DFT results

Calculations on the rubidium manganese iron sulfide RbMnFeS₃ (C2/m, #12) with r2SCAN+rVV10 yield a cell volume V of 573.6 Å³ and a number of atoms in the cell of 24.
Calculations on Cr₂GeO₅ (Cc, #9) with r2SCAN+U yield a unit cell volume (Z = 4) of 315.8 Å³.